Calculated properties

Crystal & Symmetry & Method & Result \\
\hline
YTa3N6 & Ia-3 & PBEsol & total magnetic moment per formula unit 0.00 Bohr magnetons \\
CrB6O12 & R-3 & r²SCAN+rVV10 & magnetic moment 0.00 μB per formula unit \\